Simulation summary

According to r2SCAN, Al11CaCr [C2/m] has a bulk modulus of 79 GPa.

According to r2SCAN+rVV10, DyGdI2Se2 [Pmm2] has a sizes of spin moments without the 4f moments of Dy (with spin-orbit coupling, Gd) of 6.96 μB.

At the r2SCAN+rVV10 level, I2La2P [P-3m1] shows an elastic constant (C11) of 65.5 GPa, an elastic constant (C12) of 20.7 GPa, an elastic constant (C13) of 13.3 GPa, an elastic constant (C33) of 36.4 GPa, an elastic constant (C44) of 9.5 GPa and an elastic constant (C14) of -1.3 GPa.

According to r2SCAN+rVV10 with HSE06 band edges, R-3m Sr3P2O8(01-12) on Fm-3m GeTe(110) has a valence offset (film less substrate) of -3.83 eV and a conduction offset (film less substrate) of 3.42 eV.

At the MACE-MPA-0+D3(BJ) (machine-learned potential) level, ordered In0.5Ga0.5S0.5Te0.5 [P-3m1] shows an elastic constant C44 of 4.86 GPa and a Poisson's ratio (Hill average) of 0.337.

According to r2SCAN with HSE06 band edges, the O vacancy in NaO12P3Sn2 [R-3c] (36f site at (0.02, 0.19, 0.91), most favorable growth conditions for the defect) (remark: further charges may be stable) has a formation energy with Fermi level at valence band top (charge +2) of -3.09 eV, a formation energy with Fermi level at valence band top (charge +1) of -0.33 eV and a formation energy with Fermi level at valence band top (charge 0) of 1.59 eV.

At the r2SCAN level, a (1 1 0) slab of full-Heusler HfNi2Sn [Fm-3m] (8.8 Å slab) shows a mean distance to the nearest neighbour of 2.606 Å, a distance between the film's outermost nuclei of 6.960 Å and a shortest distance between two atoms of 2.579 Å.

At the r2SCAN level, GeSiO4 [I-4] (at 300 K) shows a lattice thermal conductivity (a) of 14 W/(m K), a lattice thermal conductivity (b) of 14 W/(m K) and a lattice thermal conductivity (c) of 9.0 W/(m K).

At the r2SCAN level, In3Mg2Pd2Sr [Cm] shows a density of 6.287 g/cm³, a mean distance to the nearest neighbour of 2.744 Å, a lattice constant a of 13.09 Å, a lattice constant b of 4.347 Å, a lattice constant c of 8.124 Å and a β of the conventional cell of 127.6 °.

At the r2SCAN+rVV10 level, CdNa4P2 [R-3m] shows a mean on site force constant (Na) of 34 N/m, a mean on site force constant (Cd) of 114 N/m and a mean on site force constant (P) of 100 N/m.

At the r2SCAN level, Ag3BaPd2 [P6/mmm] shows a nearest neighbours (Pd–Ag) of 2.79 Å and a nearest neighbours (Ba–Pd) of 3.27 Å.

According to r2SCAN+rVV10, amorphous Ge29S22Sb12Se37 (remark: a learned potential made the glass; its conductivities tend to be high) has a Cahill-Pohl minimum thermal conductivity at 300 K of 0.32 W/(m K), a Cahill-Pohl minimum thermal conductivity at high temperature of 0.33 W/(m K), a longitudinal speed of sound of 2.60 km/s and a transverse speed of sound of 1.43 km/s.